Simulation summary

Crystal	Symmetry	Theory	Result
NiZnAs	F-43m, no. 216	r2SCAN meta-GGA	unit cell volume 177.5 Å³; number of atoms in the cell 12
CaS2C2O6F6	R-3, no. 148	PET-OMat-S+D3(BJ) (machine-learned potential)	unit cell volume (hexagonal axes) 776.3 Å³; number of atoms in the cell 51; volume per atom 15.22 Å³
K2Pb2TeSe2	C2/m	r2SCAN+rVV10	unit cell volume (14 atoms) 526.1 Å³
Hf5CuGe3	P6_3/mcm, no. 193	r2SCAN meta-GGA	unit cell volume 323.1 Å³; number of atoms in the cell 18
In2Al2PAs3	Cmm2, no. 35	r2SCAN meta-GGA	unit cell volume 396.9 Å³; number of formula units Z 2
Ba2ZnAsN	P2_1/m, no. 11	r2SCAN meta-GGA	unit cell volume 261.6 Å³; number of atoms in the cell 10
LaAg2Pb2	I4/mmm, no. 139	r2SCAN meta-GGA	unit cell volume (Z = 2) 265.5 Å³
ordered Rb0.75K0.25Br	Pm-3m, no. 221	DFT (PBE)	unit cell volume (8 atoms) 335.6 Å³; volume per atom 41.95 Å³
Na3LiF4	Pm-3m, no. 221	DFT-LDA	unit cell volume 86.31 Å³; number of formula units Z 1
Mg2La2Sb2N	I4/mmm	r2SCAN+D3(BJ)-ATM	unit cell volume 333.3 Å³; number of formula units Z 2
In4GaSb5	R3m, no. 160	PET-OMAD-S (machine-learned potential)	unit cell volume (hexagonal axes) 1002 Å³; number of formula units Z 3; volume per atom 33.41 Å³
Rb3NaV2Cl9	C2/m, no. 12	r2SCAN+U+rVV10	unit cell volume (30 atoms) 757.2 Å³
LiZrRhSn	F-43m, no. 216	DFT (PBEsol)	unit cell volume (Z = 4) 261.7 Å³; volume per atom 16.36 Å³
KGaSe2	C2/c, no. 15	r2SCAN+rVV10	unit cell volume 465.3 Å³; number of formula units Z 4
TaVSi3C5	P3m1, no. 156	r2SCAN meta-GGA	unit cell volume (10 atoms) 113.2 Å³
ScMg16Al12	I-43m, no. 217	r2SCAN meta-GGA	unit cell volume 1134 Å³; number of atoms in the cell 58
germanium disulfide	P4_12_12, no. 92	DFT (PBEsol)	unit cell volume 276.5 Å³; number of formula units Z 4
Ge3Bi2SeTe5	R3m, no. 160	vdW-DF3-opt1	unit cell volume (hexagonal axes) 957.4 Å³; number of formula units Z 3
orthorhombic zinc germanium nitride	-	r2SCAN meta-GGA	unit cell volume 181.6 Å³; number of formula units Z 4; volume per atom 11.35 Å³
KRa2BiO5	Immm, no. 71	r2SCAN meta-GGA	unit cell volume (18 atoms) 357.3 Å³; volume per atom 19.85 Å³
Y4RhIr2	R-3m, no. 166	r2SCAN meta-GGA	unit cell volume (hexagonal axes, Z = 3) 470.8 Å³
TlSrScF6	F-43m, no. 216	r2SCAN0	unit cell volume 680.8 Å³; number of formula units Z 4; volume per atom 18.91 Å³
Na5AuSe12	P2_1, no. 4	r2SCAN+rVV10	unit cell volume (36 atoms) 935.3 Å³
GaSF	P3m1, no. 156	HSE06+D3	unit cell volume (3 atoms) 58.52 Å³